Compound	Space group	Case	Method	Remark	Result	lab value
trigonal AlBNP	P3m1, #156	uniaxial [11-20] strain of -1%	PBEsol on HSE06 bands + spin-orbit coupling	-	directionally averaged electron mobility at 300 K 359.0 cm²/Vs; electron mobility parallel to the applied stress at 300 K 294.8 cm²/Vs; mean electron mobility transverse to the applied stress at 300 K 391.1 cm²/Vs; hole mobility μh at 300 K (averaged over directions) 252.5 cm²/Vs; hole mobility parallel to the applied stress at 300 K 493.2 cm²/Vs; average μh normal to the stress axis at 300 K 132.2 cm²/Vs	-
InAs incorporating 47% GaAs and 10^16.1 zinc atoms per cm³, grown at 900 °C with anion share 0.2 under a hydrogen pressure of 10^−1 bar and subsequently heat-treated at 400 °C	-	-	VASP (PBEsol)	in holes, at the solubility limit	base-10 logarithm of the doping limit per cm³ 20.51	-
tetragonal PtS	P4_2/mmc, #131	5 GPa	GW (G₀W₀@PBE)	-	calculated Eg (direct) 0.915 eV	PtS (P42/mmc) at ambient pressure: optical gap 0.8 eV (298 K)
tetragonal Ta2VC3	I4/mmm, #139	-	TPSS	doubtful: it includes the strain energy of another functional's geometry	E_form -0.63 eV/atom	-
triclinic Tl2MnO3	P1, #1	-	r²SCAN+U	-	largest atomic magnetic moment 2.56 Bohr magnetons; volume magnetization μ0M 0.00 T; energy by which FM order is favored over the best competing order -65.3 meV per magnetic atom	-
LuYC2Br2	Cm	-	HSE06	-	Eg (HSE06) 0.00 eV	-
cubic MgGa2	Fd-3m, #227	-	r2SCAN	-	E_form -0.04 eV/atom	MgGa2 (phase not stated): formation enthalpy -34.2 kJ/mol, or -0.11815 eV/atom (referred to solid Mg and solid Ga)
orthorhombic K2CoO2	Ibam, #72	-	r²SCAN+U	-	density 3.35 g/cc	-
tetragonal Mn2TlAsSe	I4mm, #107	-	r²SCAN, averaged at 300 K	-	average hole effective mass 1.21 m_e	-
NaCaCr2O6	Pc	-	a study of an altermagnet's splitting in HSE06 (with r²SCAN+U's k-mesh correction)	from a coarse k-mesh	mean altermagnetic spin-splitting energy calculated with the HSE06 hybrid functional 0.007 eV	-
orthorhombic BeHI	P2_12_12_1, #19	-	r²SCAN+rVV10	-	net magnetization 0.00 μ_B/atom	-
monoclinic RbTcF4	C2/c, #15	-	r²SCAN+rVV10	-	calculated Eg (direct) 1.13 eV	-
Ti4Re3HgBi	I4mm	-	r²SCAN+rVV10	-	density 12.02 g/cc; cohesive energy of the solid 5.52 eV/atom; electronic density of states at the Fermi level N(EF) 0.64 per eV per atom	-
CuCdPS4	P-42c	-	HSE06	-	calculated Eg (direct) 3.29 eV	-
trigonal Hg2Pd3VS6	P-3m1, #164	double counting: fixed, kelvin: 600	PBEsol+DMFT at 600 K with a fixed double counting, paramagnetic	-	calculated paramagnetic-phase band gap from dynamical mean-field theory 0.0 eV; correlation-induced mass enhancement calculated with DMFT 3.6; electronic specific heat coefficient γ per formula unit from dynamical mean-field theory 61.7 mJ/(mol K²); DMFT long-time local moment along one axis in the paramagnetic state, maximum over sites 2.0 Bohr magnetons; largest instantaneous local magnetic moment along one axis from DMFT 2.42 Bohr magnetons	-
OV (q = 0) in 3C-SiC with strain components (+2%, +2%, −1.5%)	-	-	r²SCAN with broken-symmetry determinants	-	ES − ET 0.17 eV	-